Calculated properties

FeRhPd (space group I4mm) was studied in r²SCAN, where its maximum ρλ over the transport axes equals 16.1 ×10⁻¹⁶ Ω m² and its degree of transport spin polarisation equals 36 %.
Within MS1, Sn3Pb5 (space group P-43m) is found to have a near-Fermi-level density of states (DOS, window half-width ≈ 0.2 eV) of 0.181 states/eV per atom.
Ba2Y2AgAuSe2Te4 (space group Amm2) was studied in PBEsol, where its unit-cell edge length a equals 10.82 Å, its cell length b equals 4.369 Å, its unit cell dimension c equals 14.62 Å, its crystallographic density D_x equals 6.850 g/cm³ and its average nearest-neighbor distance equals 2.817 Å.
La2Si2As2P3H (space group P21) was studied in r²SCAN, where its r2SCAN Boltzmann-transport lattice thermal conductivity κ_l along the best-conducting direction at room temperature equals 6.29 W/m·K.
InGaAl4Sb4P2 (space group Cm) was studied in PBEsol, where its median energy of optical transitions equals 3.520 eV.
Within r²SCAN, Sr3V2MoGe3 (space group Pmmm) is found to have a heat of formation of -0.27 eV/atom.
Within rVV10, PbS2 (space group P63mc) (remark: doubtful: it relaxed to a cell whose proportions differ from the given one's by over 8%) is found to have a near-Fermi-level density of states (DOS, window half-width ≈ 0.2 eV) of 0.353 states/eV per atom.
Within r²SCAN+U, Cs2Cu3CoF12 (space group C2/m) is found to have a total magnetic moment per atom of 0.11 Bohr magnetons per atom.
Rb2TlVSe4 (space group I-42m) was studied in HSE06, where its calculated direct band gap equals 2.32 eV, its calculated electronic band gap E_g with SOC included equals 2.21 eV and its calculated direct band gap with SOC equals 2.28 eV.
Within r²SCAN+rVV10 with HSE06 band edges, the H interstitial (H_i) in CdI2-type ZrSe2 is found to have a (+1/−1) thermodynamic transition level above the valence band edge of 0.77 eV and a (+1/−1) thermodynamic transition level below the conduction band edge of 0.20 eV.
FrLi3I4 (space group Pm) was studied in r²SCAN+rVV10, where its calculated direct band gap equals 4.43 eV, its calculated electronic band gap E_g with SOC included equals 4.17 eV and its calculated direct band gap with SOC equals 4.17 eV.
Within PBEsol, a (110) slab of WPd4Au (space group Pmmm) (t_film = 6.8 Å) is found to have a work function φ of 5.23 eV.
MgHg3S2Se2 (space group R-3m) was studied in r²SCAN+rVV10, where its near-Fermi-level density of states (DOS, window half-width ≈ 0.2 eV) equals 0.383 states/eV per atom.
Within r²SCAN with HSE06 band edges, a Ca vacancy (VCa) in Ca2ThSi8O20 (space group I422) (remark: further charges may be stable) is found to have a 0–0 transition energy for electron capture starting from charge state -1 of 4.03 eV, a Franck–Condon relaxation energy on electron trapping by the -1 charge state of 1.66 eV, a ⟨ħω⟩ (e⁻ capture, initial q = -1) of 79 meV, a lower bound on the Huang–Rhys factor S for electron capture in charge state -1 of 21.1, a classical barrier for nonradiative electron capture in the -1 charge state of 0.85 eV and an emission maximum assuming radiative electron capture by a center of charge -1 of 2.37 eV.
Within r²SCAN+rVV10, C12H6Br4 (space group C2/c) is found to have a rate of change of the band gap with pressure of -241 meV/GPa, a calculated V(dE_g/dV) of 2.54 eV, a calculated volume deformation potential of the minimum direct band gap of 2.52 eV and a bulk modulus B of 10.5 GPa.
Within mBEEF, a neutral O vacancy (VO) (next to 2 Al) in Ca2AlO4 (space group I4/mmm) (vs. pure elements, 35 atoms/cell) (remark: doubtful: it includes the strain energy of another functional's geometry) is found to have an energy of formation of -0.48 eV.